hexagonal Bi2CuHf6 [P-62m] / r2SCAN meta-GGA / permittivity at 633 nm (ε1) 3.7 / permittivity at 633 nm (ε2) 19
tetragonal InZn2Rh4V [P4/mmm] / r2SCAN meta-GGA / permittivity at 633 nm (ε1) 12 / permittivity at 633 nm (ε2) 34